Ho(SeO$_{3}$)Cl [Pnma], at 300 K by r2SCAN → phonon thermal conductivity (κ$_{ph}$) 2.2 W/(m K), k$_{L}$ (no isotope scattering) 2.3 W/(m K), lattice thermal conductivity including grain-boundary scattering (100 nm grains) 1.8 W/(m K), phononic thermal diffusivity 1.2 mm²/s, C$_{V}$ 1.83 MJ/(m³ K), anharmonic linewidth/frequency (heat-capacity-weighted, %) 2.7
BaSm$_{2}$PdO$_{5}$ [P4/mbm], at 300 K by r2SCAN → κ$_{L}$,a 3.0 W/(m K), lattice thermal conductivity along the b axis 3.0 W/(m K), lattice thermal conductivity along the c axis 3.6 W/(m K)
Nd3NiGaS7 [P63], at 300 K by r2SCAN → phonon thermal conductivity (κ$_{ph}$) 1.7 W/(m K), k$_{L}$ (no isotope scattering) 1.7 W/(m K), lattice thermal conductivity including grain-boundary scattering (100 nm grains) 1.2 W/(m K), phononic thermal diffusivity 0.97 mm²/s, C$_{V}$ 1.74 MJ/(m³ K), anharmonic linewidth/frequency (heat-capacity-weighted, %) 2.1
CaIn$_{2}$TiO$_{6}$ [R3], at 300 K by r2SCAN → phonon thermal conductivity (κ$_{ph}$) 7.6 W/(m K), k$_{L}$ (no isotope scattering) 7.6 W/(m K), lattice thermal conductivity including grain-boundary scattering (100 nm grains) 4.2 W/(m K), phononic thermal diffusivity 2.9 mm²/s, C$_{V}$ 2.62 MJ/(m³ K), anharmonic linewidth/frequency (heat-capacity-weighted, %) 2.5
Tb$_{2}$S$_{3}$ [Pnma], at 300 K by r2SCAN → phonon thermal conductivity (κ$_{ph}$) 2.6 W/(m K), k$_{L}$ (no isotope scattering) 2.6 W/(m K), lattice thermal conductivity including grain-boundary scattering (100 nm grains) 2.0 W/(m K), phononic thermal diffusivity 1.5 mm²/s, C$_{V}$ 1.76 MJ/(m³ K), anharmonic linewidth/frequency (heat-capacity-weighted, %) 2.2
Ba$_{2}$La$_{2}$O$_{5}$ [Pnma], at 300 K by r2SCAN → κ$_{L}$,a 1.2 W/(m K), lattice thermal conductivity along the b axis 1.1 W/(m K), lattice thermal conductivity along the c axis 1.3 W/(m K)
Sr$_{2}$Fe$_{3}$O$_{3}$Se$_{2}$ [Pbam], at 300 K by r2SCAN → κ$_{L}$,a 2.0 W/(m K), lattice thermal conductivity along the b axis 1.4 W/(m K), lattice thermal conductivity along the c axis 3.6 W/(m K)
t-CPPD (Ca$_{2}$P$_{2}$O$_{7}$·2H$_{2}$O), at 300 K by r2SCAN → κ$_{L}$,a 2.7 W/(m K), lattice thermal conductivity along the b axis 2.0 W/(m K), lattice thermal conductivity along the c axis 2.1 W/(m K)
ScTaO$_{4}$ [P2$_{1}$/c], at 600 K by r2SCAN → κ$_{L}$,a 3.6 W/(m K), lattice thermal conductivity along the b axis 4.1 W/(m K), lattice thermal conductivity along the c axis 5.4 W/(m K)
K$_{2}$ZrGe$_{2}$O$_{7}$ [C2/c], at 300 K by r2SCAN → κ$_{L}$,a 2.3 W/(m K), lattice thermal conductivity along the b axis 2.2 W/(m K), lattice thermal conductivity along the c axis 2.0 W/(m K)
BaLa$_{2}$CoS$_{5}$ [I4/mcm], at 300 K by r2SCAN → κ$_{L}$,a 1.5 W/(m K), lattice thermal conductivity along the b axis 1.5 W/(m K), lattice thermal conductivity along the c axis 1.5 W/(m K)
YCu$_{3}$(OH)$_{6}$Cl$_{3}$ [P$\bar{3}$m1], at 300 K by r2SCAN → phonon thermal conductivity (κ$_{ph}$) 2.3 W/(m K), k$_{L}$ (no isotope scattering) 2.3 W/(m K), lattice thermal conductivity including grain-boundary scattering (100 nm grains) 1.9 W/(m K), phononic thermal diffusivity 1.0 mm²/s, C$_{V}$ 2.31 MJ/(m³ K)
pyrite-type PtP2 [Pa-3], at 300 K by r2SCAN → phonon thermal conductivity (κ$_{ph}$) 65 W/(m K), k$_{L}$ (no isotope scattering) 68 W/(m K), lattice thermal conductivity including grain-boundary scattering (100 nm grains) 21 W/(m K), phononic thermal diffusivity 30 mm²/s, C$_{V}$ 2.19 MJ/(m³ K), anharmonic linewidth/frequency (heat-capacity-weighted, %) 0.14 [lab value: thermal conductivity = 0.26 W/(cm K) (polycrystal, 300 K, hot-pressed sample)]
AgCoPdO4 [Imma], at 600 K by r2SCAN+U → phonon thermal conductivity (κ$_{ph}$) 4.8 W/(m K), k$_{L}$ (no isotope scattering) 4.9 W/(m K), lattice thermal conductivity including grain-boundary scattering (100 nm grains) 3.9 W/(m K), phononic thermal diffusivity 1.4 mm²/s, C$_{V}$ 3.39 MJ/(m³ K), anharmonic linewidth/frequency (heat-capacity-weighted, %) 2.1
ordered InAs$_{0.5}$P$_{0.5}$ [I$\bar{4}$2d], at 300 K by r2SCAN+rVV10 → κ$_{L}$,a 35 W/(m K), lattice thermal conductivity along the b axis 35 W/(m K), lattice thermal conductivity along the c axis 34 W/(m K)
WTe2 [Pmn21], at 300 K by r2SCAN+rVV10 → κ$_{L}$,a 12 W/(m K), lattice thermal conductivity along the b axis 15 W/(m K), lattice thermal conductivity along the c axis 1.2 W/(m K)
La$_{2}$AgGaS$_{5}$ [Cmc2$_{1}$], at 300 K by r2SCAN → phonon thermal conductivity (κ$_{ph}$) 0.99 W/(m K), k$_{L}$ (no isotope scattering) 1.0 W/(m K), lattice thermal conductivity including grain-boundary scattering (100 nm grains) 0.81 W/(m K), phononic thermal diffusivity 0.57 mm²/s, C$_{V}$ 1.74 MJ/(m³ K), anharmonic linewidth/frequency (heat-capacity-weighted, %) 5.1
SrP$_{2}$O$_{6}$ [P2$_{1}$/c], at 300 K by r2SCAN → phonon thermal conductivity (κ$_{ph}$) 1.8 W/(m K), k$_{L}$ (no isotope scattering) 1.8 W/(m K), lattice thermal conductivity including grain-boundary scattering (100 nm grains) 1.6 W/(m K), phononic thermal diffusivity 0.95 mm²/s, C$_{V}$ 1.89 MJ/(m³ K), anharmonic linewidth/frequency (heat-capacity-weighted, %) 2.7
ZrF4 [P42/m], at 300 K by r2SCAN → phonon thermal conductivity (κ$_{ph}$) 4.6 W/(m K), k$_{L}$ (no isotope scattering) 4.6 W/(m K), lattice thermal conductivity including grain-boundary scattering (100 nm grains) 3.7 W/(m K), phononic thermal diffusivity 1.6 mm²/s, C$_{V}$ 2.82 MJ/(m³ K), anharmonic linewidth/frequency (heat-capacity-weighted, %) 2.6
PdSe$_{6}$Br$_{2}$ [P$\bar{1}$], at 600 K by r2SCAN+rVV10 → κ$_{L}$,a 0.37 W/(m K), lattice thermal conductivity along the b axis 0.65 W/(m K), lattice thermal conductivity along the c axis 0.72 W/(m K)
CuAlGeS4 [I-4], at 300 K by r2SCAN → phonon thermal conductivity (κ$_{ph}$) 9.3 W/(m K), k$_{L}$ (no isotope scattering) 9.5 W/(m K), lattice thermal conductivity including grain-boundary scattering (100 nm grains) 3.7 W/(m K), phononic thermal diffusivity 5.3 mm²/s, C$_{V}$ 1.77 MJ/(m³ K), anharmonic linewidth/frequency (heat-capacity-weighted, %) 1.6
Sr7Sn(BO3)6 [R-3], at 300 K by r2SCAN → phonon thermal conductivity (κ$_{ph}$) 1.2 W/(m K), k$_{L}$ (no isotope scattering) 1.2 W/(m K), lattice thermal conductivity including grain-boundary scattering (100 nm grains) 1.1 W/(m K), phononic thermal diffusivity 0.55 mm²/s, C$_{V}$ 2.19 MJ/(m³ K), anharmonic linewidth/frequency (heat-capacity-weighted, %) 4.4
ordered CdSiAs$_{1.5}$P$_{0.5}$ [C2], at 600 K by r2SCAN → κ$_{L}$,a 3.4 W/(m K), lattice thermal conductivity along the b axis 3.7 W/(m K), lattice thermal conductivity along the c axis 4.0 W/(m K)
Ca$_{2}$PdF$_{6}$ [Cmce], at 600 K by r2SCAN → κ$_{L}$,a 2.0 W/(m K), lattice thermal conductivity along the b axis 2.3 W/(m K), lattice thermal conductivity along the c axis 2.2 W/(m K)